Calculations on rock-salt MgSe (space group Fm-3m) with PBEsol yield an atomic volume of 20.2 Å³/atom. Calculations on ordered Sn0.2Si0.8 (space group I-4m2, tetragonal) (in the GeSi4 lattice) with r2SCAN yield a softest optical mode frequency at q = 0 (negative if unstable) of 56.33 1/cm. Calculations on Sn2NiFeTa2 (space group I-42d, tetragonal) with r2SCAN yield an atomic volume of 17.5 Å³/atom. Calculations on antisite N on the O sublattice (NO) in Sr2OCN2 (space group R-3m, rhombohedral) with r2SCAN with HSE06 band edges yield a number of singly occupied orbitals in the +3 charge state of 2, a number of singly occupied orbitals in the +1 charge state of 0.00, a number of singly occupied orbitals in the 0 charge state of 1 and a number of singly occupied orbitals in the -1 charge state of 0.00. Calculations on Sr2LiGe (space group R3m, rhombohedral) with Meep, on r2SCAN yield a wire grid polarizer contrast ratio at 365 nm of 12.9 dB and a wire-grid polarizer transmittance at 365 nm of 58 %. Calculations on La2Zr2O7 (space group C2/m) (+3% biaxial strain in the (001) plane) with SevenNet-l3i5 (machine-learned potential) yield a strain energy per atom of 13.92 meV atom⁻¹ and an average of the two in-plane principal stresses (tension taken as positive) of 3.864 GPa. Calculations on the (001) surface of Gd2Si2O7 (space group P21/c) (ending in O over O and GdO2, from the bulk band edges) with r2SCAN yield a surface electron affinity of 2.32 eV. With r2SCAN, we obtain for RuV3Hf2 (space group R-3m, rhombohedral) an imaginary part of the dielectric constant due to interband transitions at 0.5 eV of 75, an imaginary part of the dielectric constant due to interband transitions at 0.75 eV of 60, an imaginary part of the dielectric constant due to interband transitions at 1 eV of 40, an imaginary part of the dielectric constant due to interband transitions at 1.25 eV of 40, an imaginary part of the dielectric constant due to interband transitions at 1.5 eV of 46 and an imaginary part of the dielectric constant due to interband transitions at 2 eV of 37. With r2SCAN, we obtain for CuMg2Ca (space group Cmcm, orthorhombic) an elastic stiffness C44 of 19.4 GPa, an elastic stiffness C55 of 39.6 GPa and an elastic stiffness C66 of 29.0 GPa. Calculations on AlFeCu2O5 (space group P2/c, monoclinic) with r2SCAN+U yield an atomic volume of 10.3 Å³/atom. With r2SCAN+rVV10, we obtain for Na4PbGe2Se6 (space group C2) an electric field gradient V_zz at Pb of -1.45 ×10²¹ V/m², a quadrupole asymmetry parameter for lead of 0.10, an electric field gradient V_zz at Ge of -5.45 ×10²¹ V/m², a quadrupole asymmetry parameter for germanium of 0.10, a size of the Ge NMR quadrupolar coupling C_Q of 25.8 MHz and a Ge NQR frequency ν_NQR (highest line) of 4.30 MHz. Calculations on the (10-10) surface of La3Ir2PtSn3 (space group P-62m) (6.5 Å film) with HSE12s yield a N(E) within ~0.2 eV of E_F of 0.501 states/eV per atom.